Simulation summary

## P41212 SiO2(101) on Pna21 ZnGeN2(010)
r2SCAN+rVV10 results
closest atomic contact across the interface: 1.73 angstrom

## Si (110)/BeF2 (10-11) stack
r2SCAN+rVV10 results
closest atomic contact across the interface: 1.75 angstrom